Simulation summary

BSE on r2SCAN predicts that MgLiBN₂ (space group I-4m2, No. 119) has a linear dichroism at the B 1s absorption edge of 21.20 Mb.